DFT results

Calculations on Hg4Te2SeS (space group I-42m) with r2SCAN+rVV10 yield a transmittance of daylight through a film 10 nm thick of 46 %, a plasmonic quality −ε1/ε2 at 633 nm of 0.00, a reflectance at 633 nm of 34 % and a contrast of the reflectance between polarisations at 633 nm of 5 points.